DFT results

formula; symmetry; theory; remark; result
Cd5MgSSe5; P3m1; GGA-PBEsol; -; "cell volume V 327.4 Å³; number of atoms in the cell 12"
CsReCl4; P4/mmm; rev-vdW-DF2; -; "cell volume V 456.4 Å³; number of atoms in the cell 12"
Y2Pt3PdCd2; Cm; GGA-PBEsol; -; "cell volume V 312.4 Å³; number of formula units Z 2; volume per atom 19.52 Å³"
Ag3Co; I4/mmm; PET-OMat-S (machine-learned potential); not the ground state; cell volume V (8 atoms) 130.6 Å³
SnSb2; P-3m1; GGA-PBEsol; -; cell volume V (Z = 1) 84.99 Å³
W3In; P4/mmm; GGA-PBEsol; -; "cell volume V 67.35 Å³; number of atoms in the cell 4; volume per atom 16.84 Å³"
B2 TaW; -; GGA-PBE; -; cell volume V (2 atoms) 34.01 Å³
CsNiInF6; F-43m; r2SCAN+U; -; "cell volume V 575.3 Å³; number of formula units Z 4; volume per atom 15.98 Å³"
Sc2InGaO6; P-6m2; SevenNet-l3i5 (machine-learned potential); -; "cell volume V 123.8 Å³; number of formula units Z 1; volume per atom 12.38 Å³"
MnFeSiN3; Cc; r²SCAN; -; "cell volume V (Z = 4) 261.1 Å³; volume per atom 10.88 Å³"
Hf3TaNi2; Fd-3m; r²SCAN; -; "cell volume V 1661 Å³; number of atoms in the cell 96; volume per atom 17.30 Å³"
WOs3; P6_3/mmc; r²SCAN; -; cell volume V (Z = 2) 115.6 Å³
Cs2TeI6; Fm-3m; GGA-PBEsol; -; cell volume V (Z = 4) 1563 Å³
KAuTe5; Ibam; DFT-LDA; doubtful: it relaxed to a cell whose proportions differ from the given one's by over 8%; "cell volume V 1773 Å³; number of formula units Z 8"
CrVAs2O6; P-31c; r2SCAN+rVV10; -; "cell volume V 259.2 Å³; number of formula units Z 2"
YRh2Si2; I4/mmm; MACE-MPA-0 (machine-learned potential); -; "cell volume V 165.8 Å³; number of atoms in the cell 10"
Co2SbAsS2; P2_1; r²SCAN; -; "cell volume V 185.8 Å³; number of atoms in the cell 12; volume per atom 15.48 Å³"
fluorite-type TiH2; -; PW91; -; "cell volume V 86.39 Å³; number of formula units Z 4"
Mg3AsN; Imma; r2SCANh; -; "cell volume V 296.0 Å³; number of atoms in the cell 20; volume per atom 14.80 Å³"
Mg3CoAl2O8; C2/m; r2SCAN+U; -; "cell volume V 272.7 Å³; number of formula units Z 2"
Pd2S; P2_12_12; r2SCAN+rVV10; -; "cell volume V (78 atoms) 1296 Å³; volume per atom 16.62 Å³"
CuAl; Pm; MACE-MPA-0 (machine-learned potential); -; cell volume V (Z = 4) 108.8 Å³
MgAg2SnSe4; I-42m; r²SCAN; -; cell volume V (16 atoms) 438.7 Å³
Yb3Al5O12; Ia-3d; HSE; -; "cell volume V 1691 Å³; number of atoms in the cell 160"
Ta2TiVB4; P2/m; GGA-PBEsol; -; "cell volume V (8 atoms) 89.40 Å³; volume per atom 11.18 Å³"
Mg2SiS4; Pnma; r²SCAN; -; "cell volume V 663.0 Å³; number of formula units Z 4"
Si3CO8; C2/m; GGA-PBE; -; "cell volume V 192.0 Å³; number of formula units Z 2"
Tb2HfAl9; P4/mmm; r²SCAN; -; "cell volume V (12 atoms) 219.1 Å³; volume per atom 18.26 Å³"
MnS2; P-3m1; r2SCAN+rVV10; -; "cell volume V 54.96 Å³; number of atoms in the cell 3"
FeRhNiAl; Pmmm; GGA-PBEsol; -; "cell volume V 49.20 Å³; number of atoms in the cell 4"
CaZr2CF4; P-3m1; r2SCAN+rVV10; -; "cell volume V 107.4 Å³; number of atoms in the cell 8"
Y5CAs3; P6_3/mcm; r²SCAN; -; "cell volume V 392.4 Å³; number of formula units Z 2"